Computed values

formula	symmetry	method	energy difference ΔE (non-polar reference minus polar structure) [meV atom⁻¹]
O$_5$SeTa	P1	r2SCAN meta-GGA	138